Calculated properties

Task: estimate the r²SCAN result for monoclinic InAl2Sb3 (Cc).
Answer: cell volume V 748.3 Å³ and number of atoms in the cell 24

Task: estimate the SevenNet-0 (machine-learned potential) result for trigonal Mo4W2C3Si3 (P321).
Answer: unit cell volume (Z = 1) 154.9 Å³ and volume per atom 12.91 Å³

Task: estimate the GGA-PBEsol result for tetragonal Nb8Ag (I4/mmm).
Answer: unit cell volume 315.0 Å³ and number of atoms in the cell 18

Task: estimate the r2SCAN+rVV10 result for orthorhombic SrLaSbS4 (Pnma).
Answer: volume of the conventional unit cell (Z = 4) 700.3 Å³ and volume per atom 25.01 Å³

Q: What does r2SCAN+rVV10 give for Zr3STe5 (P3m1)?
A: The volume of the unit cell (9 atoms) is 266.2 Å³.

Task: estimate the SCAN result for B11 TiAu (P4/nmm).
Answer: cell volume (4 atoms) 65.99 Å³

Q: What does PET-OMAD-S (machine-learned potential) give for Ga6P5As (C2)?
A: The unit cell volume (Z = 2) is 492.2 Å³.

Task: estimate the r²SCAN result for orthorhombic YMo3B7 (Pnma).
Answer: conventional cell volume 438.7 Å³ and number of formula units Z 4

Task: estimate the HSE06 result for hexagonal WRu3Co2 (P-6m2) (remark: doubtful).
Answer: volume of the unit cell 82.97 Å³ and number of atoms in the cell 6

Task: estimate the SevenNet-l3i5 (machine-learned potential) result for Cr4HfSe8 (P-3m1).
Answer: unit cell volume (Z = 1) 276.9 Å³

Q: What does BEEF-vdW give for monoclinic Ni2AuAgIn4 (P2/m)?
A: The unit-cell volume is 170.4 Å³, the number of atoms in the cell is 8 and the volume per atom is 21.29 Å³.

Q: What does mBEEF give for cubic Ba2LuAsO6 (Fm-3m)?
A: The unit cell volume is 543.7 Å³ and the number of formula units Z is 4.

Q: What does r2SCAN+rVV10 give for trigonal Cs3CeCu2Cl9 (P-3m1)?
A: The volume of the conventional unit cell is 407.9 Å³ and the number of formula units Z is 1.

Q: What does r²SCAN give for orthorhombic TaN (Amm2)?
A: The volume of the unit cell is 223.0 Å³ and the number of atoms in the cell is 20.

Q: What does PBEsol+D3(BJ) give for rocksalt BP?
A: The volume of the conventional unit cell (8 atoms) is 76.94 Å³.

Task: estimate the r2SCAN+D3(BJ) result for monoclinic LaHgHfAs3 (P21/m).
Answer: unit cell volume 275.7 Å³, number of atoms in the cell 12 and volume per atom 22.98 Å³

Task: estimate the GGA-PBEsol result for Ti2Nb2Ru (R-3m).
Answer: volume of the unit cell (hexagonal axes, 15 atoms) 239.4 Å³ and volume per atom 15.96 Å³

Q: What does GGA-PBEsol give for KScO2 (P63/mmc)?
A: The unit cell volume (Z = 2) is 107.8 Å³ and the volume per atom is 13.48 Å³.

Q: What does vdW-DF-C09 give for 2H-WSe2?
A: The volume of the conventional unit cell is 122.0 Å³, the number of formula units Z is 2 and the volume per atom is 20.33 Å³.

Q: What does r2SCAN+rVV10 give for monoclinic Cs2Ag2HgZnAs2 (C2/m)?
A: The unit cell volume is 515.7 Å³ and the number of formula units Z is 2.

Task: estimate the HSE06 result for Mn5Fe (Cm).
Answer: unit cell volume 121.6 Å³, number of atoms in the cell 12 and volume per atom 10.13 Å³

Q: What does r2SCAN+rVV10 give for monoclinic CuMnVSe4 (Pm)?
A: The cell volume (Z = 1) is 140.6 Å³.

Task: estimate the r2SCAN+rVV10 result for orthorhombic Rb8As2Te (Immm).
Answer: conventional cell volume (22 atoms) 882.2 Å³

Task: estimate the OFR2 result for cubic BaSrCaRuO6 (F-43m) (remark: not the ground state).
Answer: conventional cell volume 559.4 Å³ and number of atoms in the cell 40